## (101)-oriented tetragonal Cu2BeSiTe4 surface (space group I-42m), half a plane of Be termination above Te, from the bulk band edges
r2SCAN+rVV10 results
E_vac − E_CBM: 4.5 eV

## (101)-oriented tetragonal Ni2W(CN)8 surface (space group I4/mcm), C termination above C (out of CN), N (out of CN) and N, from the bulk band edges
r2SCAN meta-GGA results
E_vac − E_CBM: 3.9 eV

## (010)-oriented triclinic La5MnOs3O16 surface (space group P-1), 2 O termination above 2 O and OsO, from the bulk band edges
HSE06 hybrid DFT results
E_vac − E_CBM: 4.6 eV

## (10-10)-oriented trigonal KScSe2 surface (space group P-3m1), 13.6 Å film
DFT-LDA results
E_vac − E_CBM: 3.5 eV

## (100)-oriented orthorhombic CaGe2O5 surface, 2 O termination above Ca, from the bulk band edges
r2SCAN meta-GGA results
E_vac − E_CBM: 3.6 eV

## triclinic BiNiO(AsO4) (space group P-1), (12-1) facet, O (out of 3 O) termination above Ni, BiO, As, O, 2 O (out of 3 O) and 3 O, from the bulk band edges
HSE06 hybrid DFT results
E_vac − E_CBM: 2.2 eV

## (101)-oriented tetragonal AgBSe2 surface (space group I-42d), Se termination above B, from the bulk band edges
r2SCAN meta-GGA results
E_vac − E_CBM: 3.5 eV

## (01-1)-oriented triclinic C24H24Cl6Cu2N4O8 surface (space group P-1), Cl termination above HCl, Cl, half a plane of C2H2, CH2 and H, from the bulk band edges
HSE06 hybrid DFT results
E_vac − E_CBM: 3.1 eV

## Ba3MnSb2O9 (space group C2/c), (110) surface, ending in half a plane of Ba2Mn2 over O, from the bulk band edges
HSE06 hybrid DFT results
E_vac − E_CBM: 0.7 eV

## (100)-oriented monoclinic ordered Hf0.5Ti0.5S2 surface (space group P21), 11.6 Å film
HSE06 hybrid DFT results
E_vac − E_CBM: 5.3 eV

## (101)-oriented tetragonal Ra2TeF2 surface (space group I4/mmm), 8.5 Å film
DFT (PBEsol) results
E_vac − E_CBM: 1.0 eV

## HP2-SiS2 (space group P21/c), (100) surface, ending in half a plane of Si over 0.5 S (out of 2 S), 1.5 S (out of 2 S), half a plane of Si and S, from the bulk band edges
r2SCAN meta-GGA results
E_vac − E_CBM: 3.4 eV

## InSb2S4Cl (space group C2/m), (10-1) surface, ending in SCl over Sb, from the bulk band edges
HSE06 hybrid DFT results
E_vac − E_CBM: 4.1 eV

## (001)-oriented tetragonal InAs surface (space group P42/mnm), 4.3 Å film
PBEsol+D3(BJ) results
E_vac − E_CBM: 3.5 eV
experiment: InAs (phase not stated): surface electron affinity 4.9 eV (vacuum-cleaved surface)

## (110)-oriented cubic RbK2P surface (space group Fm-3m), 14.0 Å film
DFT-LDA results
E_vac − E_CBM: 2.6 eV

## (001)-oriented triclinic SrFe2(P2O7)2 surface (space group P-1), half a plane of SrFe termination above O, from the bulk band edges
HSE06 hybrid DFT results
E_vac − E_CBM: 3.4 eV

## CuMg2InSe4 (space group Cm), (110) surface, ending in Cu over Se, from the bulk band edges
r2SCAN+rVV10 results
E_vac − E_CBM: 4.7 eV

## (101)-oriented scheelite-type ZrGeO4 surface, ZrO termination above O, from the bulk band edges
HSE06 hybrid DFT results
E_vac − E_CBM: 1.8 eV

## C6H6O4 (space group P21/m), (10-1) surface, ending in O (out of CO2) over O, H, CO (out of CO2) and C2H, from the bulk band edges
r2SCAN+rVV10 results
E_vac − E_CBM: 3.3 eV

## (001)-oriented monoclinic C13H14Cl2N2Zn surface (space group P21/m), 2 H termination above 2 H and H2Cl, from the bulk band edges
r2SCAN+rVV10 results
E_vac − E_CBM: 2.6 eV

## Sr2Ca2Bi2S (space group I4/mmm), (100) surface, 12.9 Å film
HSE06 hybrid DFT results
E_vac − E_CBM: 3.0 eV

## (102)-oriented tetragonal ZnSiN2 surface (space group I-42d), N termination above Zn2Si2N2, from the bulk band edges
HSE06 hybrid DFT results
E_vac − E_CBM: 2.6 eV

## (001)-oriented monoclinic CuZnV2O7 surface (space group C2), Cu termination above O, from the bulk band edges
r2SCAN meta-GGA results
E_vac − E_CBM: 5.8 eV

## BaSr3O4 (space group Pm-3m), (210) surface, ending in SrO (out of BaSrO2) over Sr2O2, from the bulk band edges
r2SCAN meta-GGA results
E_vac − E_CBM: 0.6 eV